{"compound": "titanium ditelluride (TiTe₂)", "space_group": "P6₃mc", "system": "arsenic-on-tellurium substitution (site 1 of 2), on 1 of 16 sublattice sites", "method": "rev-vdW-DF2", "mean density of states in a window of roughly ±0.4 eV centred on E_F [states/eV per atom]": 0.485}
{"compound": "ordered Mg₀.₅Zn₀.₅O", "space_group": "P2/m", "method": "HSE06 hybrid DFT", "computed widest band gap in the vicinity of the Fermi level [eV]": 3.989, "computed E_gap (HOMO-LUMO) [eV]": 3.989, "expt.": "Mg0.5Zn0.5O (alloy): band gap = 4.5 eV (film)"}
{"compound": "LaCu₃S₃", "space_group": "P3̄1m", "method": "r2SCAN meta-GGA", "elastic shear modulus [GPa]": 32.7, "modulus of elasticity [GPa]": 86.6, "ν": 0.32, "ρ [g/cm^3]": 5.37, "bulk modulus of elasticity [GPa]": 81.2, "A_U": 1.0}
{"compound": "melt-quenched amorphous indium-oxygen (40 at.% In and 60 at.% O)", "system": "calcium-on-indium substitution", "method": "HSE06 hybrid DFT", "remark": "this method missed its lab check; a learned potential made the glass; often inside a band", "standard deviation of the vertical 0 → -1 trap level above the valence band edge, taken over sites [eV]": 0.09}
{"compound": "TlB₃O₆", "space_group": "C2", "method": "HSE06 hybrid DFT", "computed smallest valence-to-conduction band separation at the same k-point [eV]": 3.60, "computed E_g (with SOC) [eV]": 3.27, "computed min. direct gap (incl. SOC) [eV]": 3.62}
{"compound": "GeSb2Te4", "space_group": "Pbam", "method": "r2SCAN+rVV10", "elastic constant C44 [GPa]": 12.5, "elastic constant C55 [GPa]": 1.1, "elastic constant C66 [GPa]": 14.8}
{"compound": "La₂YBi₃", "space_group": "P3̄m1", "method": "r2SCAN+rVV10", "volume-normalized absorption cross section of a small nanosphere in water (400–700 nm) [μm²/μm³]": 11, "volume-normalized absorption cross section of a small nanosphere in water (700–1350 nm) [μm²/μm³]": 4.5}
{"compound": "MnPt₁₂In₃", "space_group": "P4/mmm", "method": "Meep, on r2SCAN", "WGP ER (λ = 248 nm) [dB]": 21.5, "WGP transmittance at 248 nm [%]": 43}
{"compound": "La₄B₂N₅", "space_group": "C2/m", "method": "r2SCAN meta-GGA", "volume-normalized absorption cross section of a small nanosphere in water (400–700 nm) [μm²/μm³]": 7.6, "volume-normalized absorption cross section of a small nanosphere in water (700–1350 nm) [μm²/μm³]": 6.4}
{"compound": "Mn₂Ti₃SnO₁₂", "space_group": "P4̄2₁m", "method": "r2SCAN meta-GGA", "K_0 [GPa]": 233}
{"compound": "MoO₃ (100) covered by Bi₄Se₃ (0001)", "method": "r2SCAN+rVV10", "shortest interfacial contact distance [Å]": 2.97, "interface dipole potential [eV]": -2.05}
{"compound": "AlB2-type CrB2", "space_group": "P6/mmm", "system": "(0001) surface, ending in half a plane of Cr over 2 B", "method": "r2SCAN meta-GGA", "γ_surf [J/m²]": 2.8}